Calculated properties

At the r²SCAN+rVV10 with HSE06 band edges level, Fe_Ga in Ga2Ag2Te3Se (space group C2, No. 5) shows a ZPL energy for hole capture by the -1 charge state of 0.71 eV, a relaxation energy for hole capture in charge state -1 of 0.06 eV, an Eem (radiative h⁺ capture, initial charge -1) of 0.65 eV and an emission FWHM at 300 K for hole capture in charge state -1 of 0.13 eV. According to r²SCAN+rVV10, Mn3P2 (space group P42/nmc) has a crystallographic density Dx of 4.17 g/cm3 and a cohesion energy of 4.00 eV per atom. Measurements on Mn3P2 (phase not stated) find a density of 5.12 g/cm³ (291 K).